Simulation summary

Task: estimate the DFT (r2SCAN) result for Ga5PdCs4 (space group I4mm, tetragonal).
Answer: magnetic moment per formula unit 0.00 μB

Q: What does DFT (r2SCAN) give for ReAlLi2O6 (space group R3, rhombohedral)?
A: The magnetic moment per formula unit is 0.00 μB.